DFT results

[r2SCAN+rVV10] ScCuSn (space group No. 186): cell volume V = 113.0 Å³, number of atoms in the cell = 6
[r2SCAN] Mg4ZnS5 (space group R-3m): cell volume V (hexagonal axes, 30 atoms) = 520.0 Å³
[PBEsol] CuHg2BSe2S2 (space group P1): cell volume V = 162.6 Å³, number of atoms in the cell = 8
[r2SCAN] PtSi (platinum silicide) (space group No. 59): cell volume V = 59.92 Å³, number of formula units Z = 2
[rev-vdW-DF2] Ni2Cl3Br (space group No. 12): cell volume V = 493.1 Å³, number of formula units Z = 4
[PBEsol] Cd3S2Te (space group C2/c): cell volume V (Z = 4) = 533.0 Å³
[PBEsol] CdMg5S5Se (space group P3m1): cell volume V = 281.9 Å³, number of atoms in the cell = 12, volume per atom = 23.49 Å³
[PBE] ordered Hf0.5Ti0.5O2 (space group No. 11): cell volume V = 142.4 Å³, number of atoms in the cell = 12, volume per atom = 11.87 Å³
[PBE] NaAlTe2 (space group No. 140): cell volume V = 480.3 Å³, number of atoms in the cell = 16
[rev-vdW-DF2] SnBiScTe4 (space group No. 160): cell volume V (hexagonal axes, 21 atoms) = 675.3 Å³
[r2SCAN] Cu3Ga (space group Pmmn): cell volume V (Z = 2) = 97.04 Å³, volume per atom = 12.13 Å³
[PET-OMat-S+D3(BJ) (machine-learned potential)] Sb2STe2 (space group C2/m): cell volume V = 588.0 Å³, number of formula units Z = 4
[HSE06+D3] HfZr2S6 (space group No. 148): cell volume V (hexagonal axes, Z = 3) = 621.3 Å³
[optB86b-vdW] HgCl2 (mercury dichloride) (space group No. 62): cell volume V (Z = 4) = 325.8 Å³
[PET-MAD-S 1.6 (machine-learned potential)] Ca2C3 (space group No. 58): cell volume V = 169.4 Å³, number of formula units Z = 2
[HSE06] ZnHg2S3 (space group No. 9): cell volume V = 569.9 Å³, number of atoms in the cell = 24, volume per atom = 23.74 Å³
[SevenNet-l3i5+D3(BJ) (machine-learned potential)] 3R-MoSSe (space group R3m): cell volume V (hexagonal axes, Z = 3) = 164.3 Å³
[r2SCAN] Ti4Sn2CP (space group No. 164): cell volume V (Z = 1) = 130.7 Å³
[EAM (force field)] W4CoAl7 (space group No. 44) (remark: doubtful: it relaxed to a cell whose proportions differ from the given one's by over 8%): cell volume V = 398.6 Å³, number of atoms in the cell = 24
[LDA] CoAl2 (space group Cmmm): cell volume V = 146.9 Å³, number of formula units Z = 4
[r2SCAN] Ag2Re4O13 (space group I4/mmm): cell volume V = 463.2 Å³, number of atoms in the cell = 38
[PET-OMAD-S (machine-learned potential)] TiZn2Sb (space group No. 123): cell volume V (4 atoms) = 66.76 Å³, volume per atom = 16.69 Å³
[GFN1-xTB (tight binding)] NbW3S2Se6 (space group No. 156): cell volume V (Z = 1) = 217.0 Å³
[MACE-MPA-0 (machine-learned potential)] Pt2MoTeSe5 (space group No. 8) (remark: doubtful: it relaxed to a cell whose proportions differ from the given one's by over 8%): cell volume V (Z = 2) = 443.6 Å³
[MACE-MPA-0 (machine-learned potential)] TiRhAl (space group No. 156): cell volume V = 45.42 Å³, number of formula units Z = 1, volume per atom = 15.14 Å³
[r2SCAN] BaTaO3 (space group Pm-3m): cell volume V (5 atoms) = 68.70 Å³
[LDA] Ba2H3Cl (space group No. 164): cell volume V (Z = 1) = 113.7 Å³, volume per atom = 18.96 Å³
[r2SCAN] W3P (space group No. 223): cell volume V = 117.2 Å³, number of atoms in the cell = 8
[r2SCAN] CsRbMgFeH6 (space group P3m1): cell volume V (Z = 1) = 157.3 Å³, volume per atom = 15.73 Å³
[r2SCAN] CaIn2Pb4 (space group No. 2): cell volume V = 206.4 Å³, number of formula units Z = 1
[BEEF-vdW] TaNb5C3Se6 (space group Cm): cell volume V (Z = 2) = 556.9 Å³
[PBEsol] CdZn5S6 (space group No. 156): cell volume V = 240.7 Å³, number of atoms in the cell = 12, volume per atom = 20.06 Å³